tetragonal LaCuOSe (#129), neutral oxygen vacancy defect (Vac(O)), O-rich by r2SCAN meta-GGA → formation enthalpy 6.60 eV